DFT results

Ba2FePbN6 in P4/mmm | DFT-HSE06 | largest spin moment on one atom 2.806 μB
TiAgF6 in P-1 | SCAN | largest spin moment on one atom 0.679 μB